Calculated properties

monoclinic AgTaI$_{6}$ (C2/m) | HSE06+D3 | unit cell volume 621.7 Å³ | number of formula units Z 2
SnSi4C5 (I-4m2) | GGA-PBEsol | unit cell volume 227.3 Å³ | number of atoms in the cell 20
monoclinic Sr$_{2}$Ni$_{4}$Mg$_{3}$Zn$_{3}$ (P2/m) | PET-OMat-S (machine-learned potential) | unit cell volume 224.3 Å³ | number of formula units Z 1
orthorhombic HfTa$_{3}$Se$_{8}$ (Pmmm) | GGA-PBEsol | cell volume V 279.2 Å³ | number of atoms in the cell 12
cubic HfO2 (Fm-3m) | WC | volume of the unit cell 128.1 Å³ | number of formula units Z 4 | volume per atom 10.67 Å³
CsPbI2Br (Pnma) | HSE06 hybrid DFT | unit cell volume 924.6 Å³ | number of atoms in the cell 20
monoclinic Li$_{2}$YSbS$_{4}$ (C2) | HSE06 hybrid DFT | cell volume V (16 atoms) 331.2 Å³ | volume per atom 20.70 Å³
hcp europium (P6$_{3}$/mmc) | r2SCAN meta-GGA | unit cell volume (2 atoms) 85.42 Å³
wurtzite InSb (P63mc) | revTPSS | unit cell volume 140.4 Å³ | number of formula units Z 2 | volume per atom 35.10 Å³
monoclinic TaSbO$_{4}$ (Cc) | GGA-PBEsol | cell volume (Z = 4) 325.0 Å³ | volume per atom 13.54 Å³
cubic germanium telluride | r2SCAN meta-GGA | cell volume 211.0 Å³ | number of formula units Z 4 | volume per atom 26.37 Å³
cubic TiTaOs$_{2}$ (Fm$\bar{3}$m) | r2SCAN+rVV10 | unit cell volume (16 atoms) 242.7 Å³